First-principles data

With PBEsol, we obtain for orthorhombic Sr₂CdO₃ in Immm, No. 71 a unit cell volume of 184.6 Å³, a number of atoms in the cell of 12 and a volume per atom of 15.38 Å³.
Calculations on tetragonal Fe₄Co₃PtNi₂ in P4mm, No. 99 with PBEsol yield a unit cell volume (10 atoms) of 113.8 Å³.
Calculations on LuU2N2Se3 in I4/mmm with r2SCAN yield a unit cell volume (Z = 2) of 329.9 Å³.
Calculations on orthorhombic silicon(IV) oxide (SiO₂) in I2₁2₁2₁, No. 24 with r²SCAN0 yield a unit cell volume (Z = 8) of 316.8 Å³.
With r2SCAN, we obtain for orthorhombic MgPt₄Cu in Cmmm, No. 65 a unit cell volume (Z = 2) of 176.0 Å³ and a volume per atom of 14.67 Å³.
Calculations on tetragonal Sr₂CrOsO₆ in I4/m, No. 87 with r2SCAN yield a unit cell volume of 237.2 Å³ and a number of formula units Z of 2.
Calculations on orthorhombic DyMn₂CuAl₂ in Pmma, No. 51 with PBE yield a unit cell volume of 205.7 Å³, a number of formula units Z of 2 and a volume per atom of 17.14 Å³.
Calculations on tetragonal Ca₂AlBiO₆ in I4/m, No. 87 with OFR2 yield a unit cell volume of 235.5 Å³, a number of atoms in the cell of 20 and a volume per atom of 11.78 Å³.
With r2SCAN, we obtain for cubic RuPtP in F4̄3m, No. 216 a unit cell volume (Z = 4) of 173.1 Å³.
Calculations on triclinic Sn₃Ge₃Si₆N₁₆ in P1, No. 1 with PBEsol yield a unit cell volume of 346.8 Å³ and a number of formula units Z of 1.
With MACE-MPA-0 (machine-learned potential), we obtain for orthorhombic Al₄SbAs₃ in Amm2, No. 38 a unit cell volume of 395.7 Å³ and a number of atoms in the cell of 16.
With r2SCAN, we obtain for tetragonal ZnHfBi in P4/nmm, No. 129 a unit cell volume (Z = 2) of 133.7 Å³.
Calculations on NiCdZn2 in P4/mmm with PET-OMat-S (machine-learned potential) yield a unit cell volume (4 atoms) of 61.20 Å³ and a volume per atom of 15.30 Å³.
With r2SCAN, we obtain for Ru2IrNi in P3m1 a unit cell volume (4 atoms) of 52.24 Å³.
Calculations on orthorhombic ZnAlSbTe in Pmm2, No. 25 with r²SCAN+rVV10 yield a unit cell volume (Z = 1) of 114.8 Å³ and a volume per atom of 28.71 Å³.
With MACE-MPA-0+D3(BJ) (machine-learned potential), we obtain for cubic NaAg₃ZrSe₄ in P4̄3m, No. 215 a unit cell volume of 242.3 Å³ and a number of formula units Z of 1.